DFT results

Crystal	Symmetry	Method	Remark	Result
CCl4	I-43m	r²SCAN+D4	-	computed least direct gap 4.11 eV
tetragonal (PCl4)(ICl2)	P-421m, #113	DFT-HSE06	-	computed least direct gap 3.34 eV
monoclinic Mg2NbN3	Cm, #8	DFT-HSE06	-	computed least direct gap 2.88 eV
CsCu3S2	P-3m1	r²SCAN+rVV10	-	computed least direct gap 1.88 eV
triclinic Re3Se4Cl	P-1, #2	DFT-HSE06	-	computed least direct gap 1.91 eV
rhombohedral AgTaO3	R-3, #148	DFT-HSE06	-	computed least direct gap 4.01 eV
cubic KSrHgSb	F-43m, #216	DFT-HSE06	-	computed least direct gap 1.37 eV
triclinic InWO4	P-1, #2	DFT-HSE06	-	computed least direct gap 1.70 eV
SeO2	P212121	DFT-HSE06	-	computed least direct gap 4.53 eV
LaLuO2F2	P21	DFT-HSE06	-	computed least direct gap 6.41 eV; density 7.01 g/cm³; energy above competing phases 43 meV/atom
rhombohedral Hf3Sn2Se8	R-3m, #166	DFT-HSE06	-	computed least direct gap 0.96 eV
orthorhombic TbScS3	Pnma, #62	DFT-HSE06	4f levels left out	computed least direct gap 2.94 eV